Computed values

## Sr3ZnIn (space group Cmcm)
PET-OMat-S (machine-learned potential) results
lowest optical phonon at the zone centre (negative if imaginary): 40.93 cm⁻¹

## P63/mmc WB2(0001) on P63/mmc La(0001)
r2SCAN+rVV10 results
work of separation: 3.52 J/m²
shortest distance across: 2.61 Å
contact potential: 2.98 eV

## Co6NbV (space group P-6m2)
PET-OMat-S (machine-learned potential) results
energy of formation: -0.16 eV per atom

## ordered GaTe0.5S0.5 (space group P4/mmm), under an applied pressure of 3 GPa
PBEsol results
remark: doubtful
density of states within about 0.2 eV of the Fermi level: 0.333 states/eV per atom